Compound & Space group & Functional & Result \\
\hline
Zr2Co3Ru & #166 & r2SCAN+SOC & orbital contribution to the Co magnetic moment with spins oriented along the c axis 0.075 μ_B; μ_orb of Co (spins ∥ a) 0.084 μ_B \\
Mn2Co6C & #225 & r2SCAN+SOC & μ_orb of Mn (spins ∥ a) 0.007 μ_B; μ_orb of Co (spins ∥ a) 0.069 μ_B \\
Mn3Fe2RhAs3 & #38 & r2SCAN+SOC & orbital contribution to the Rh magnetic moment with spins oriented along the c axis -0.010 μ_B \\
TaFeIrPt & #47 & r2SCAN+SOC & Ta orbital magnetic moment (spin quantization axis along b) -0.034 μ_B; Fe orbital magnetic moment (spin quantization axis along b) 0.083 μ_B \\